{"compound": "Mg6SnAl", "space_group": "P4/mmm", "method": "vdW-DF2", "unit cell volume (Z = 1) [Å³]": 182.0, "volume per atom [Å³]": 22.75}
{"compound": "Ga2 Hf1 O5", "space_group": "Cc, #9", "method": "r2SCAN", "unit cell volume [Å³]": 1670, "number of atoms in the cell": 160, "volume per atom [Å³]": 10.44}
{"compound": "Ba2N", "space_group": "R-3m", "method": "r2SCAN", "unit cell volume (hexagonal axes, Z = 3) [Å³]": 319.2}
{"compound": "Ag1 Cu2 Ru1", "space_group": "F-43m, #216", "method": "HSE06", "volume of the conventional unit cell (Z = 4) [Å³]": 231.3, "volume per atom [Å³]": 14.45}
{"compound": "Ca1 O1", "space_group": "Cmcm, #63", "method": "SCAN", "unit-cell volume [Å³]": 238.7, "number of atoms in the cell": 16}
{"compound": "Al2 C5 Cr1 Mo2", "space_group": "R3m, #160", "method": "r2SCAN", "cell volume (hexagonal axes) [Å³]": 293.2, "number of atoms in the cell": 30}
{"compound": "Cu1 Fr1 Li2 Na2 P2", "space_group": "C2/m, #12", "method": "HSE06", "unit cell volume [Å³]": 405.7, "number of atoms in the cell": 16}
{"compound": "Al1 Ga2 In3 P4 Sb2", "space_group": "Cm, #8", "method": "SOGGA", "unit cell volume [Å³]": 606.4, "number of atoms in the cell": 24}
{"compound": "C1 S2", "space_group": "P42/mnm, #136", "method": "optB86b-vdW", "cell volume [Å³]": 155.9, "number of formula units Z": 2, "volume per atom [Å³]": 25.99}
{"compound": "Fe1 Mn1 Si2", "space_group": "Fm-3m, #225", "method": "r2SCAN", "cell volume V [Å³]": 165.4, "number of formula units Z": 4}
{"compound": "ordered Li3SbSe1.5S1.5", "space_group": "P1, #1", "method": "PBEsol", "volume of the unit cell [Å³]": 291.3, "number of atoms in the cell": 14, "volume per atom [Å³]": 20.81}
{"compound": "Al1 Ir1 Mg1 Zr1", "space_group": "F-43m, #216", "method": "PET-OMAD-S (machine-learned potential)", "unit cell volume [Å³]": 263.4, "number of formula units Z": 4}
{"compound": "In1 Np2 Pd2", "space_group": "P4/mbm, #127", "method": "PBEsol", "remark": "not the ground state", "cell volume V [Å³]": 212.5, "number of formula units Z": 2, "volume per atom [Å³]": 21.25}
{"compound": "Hf1 Pt1 Se8 Sn2", "space_group": "P2/m, #10", "method": "PET-OMat-S+D3(BJ) (machine-learned potential)", "conventional cell volume [Å³]": 291.9, "number of atoms in the cell": 12}
{"compound": "C1 Mo1 Ti1", "space_group": "P3m1, #156", "method": "MACE-MPA-0 (machine-learned potential)", "volume of the unit cell (3 atoms) [Å³]": 36.94, "volume per atom [Å³]": 12.31}
{"compound": "Ag2 F2 Se1 Sr2 Te1", "space_group": "P4mm, #99", "method": "r2SCAN", "cell volume (8 atoms) [Å³]": 171.6}
{"compound": "Be3 Cd1 S3 Se1", "space_group": "Pmm2, #25", "method": "SevenNet-l3i5+D3(BJ) (machine-learned potential)", "unit cell volume (8 atoms) [Å³]": 136.3}
{"compound": "Cu2CdGeSe3Te", "space_group": "Cm", "method": "HSEsol", "unit cell volume (16 atoms) [Å³]": 380.3, "volume per atom [Å³]": 23.77}
{"compound": "TiOTe", "space_group": "P213", "method": "r2SCAN+U", "unit cell volume (Z = 4) [Å³]": 198.1}
{"compound": "In9 Rh1 Te8", "space_group": "R-3, #148", "method": "r2SCAN+rVV10", "unit cell volume (hexagonal axes) [Å³]": 1536, "number of atoms in the cell": 54}
{"compound": "Eu3Cu2P2N", "space_group": "R-3m", "method": "PBE", "cell volume (hexagonal axes) [Å³]": 452.4, "number of formula units Z": 3}
{"compound": "PoTe2", "space_group": "P-3m1", "method": "r2SCAN+rVV10", "volume of the unit cell [Å³]": 106.2, "number of formula units Z": 1, "volume per atom [Å³]": 35.40}
{"compound": "Ac1 I1 Tl1", "space_group": "P-3m1, #164", "method": "vdW-DF-cx", "volume of the unit cell (6 atoms) [Å³]": 233.5}
{"compound": "Al1 Cu1", "space_group": "P4/mmm, #123", "method": "PBE", "conventional cell volume [Å³]": 26.89, "number of formula units Z": 1}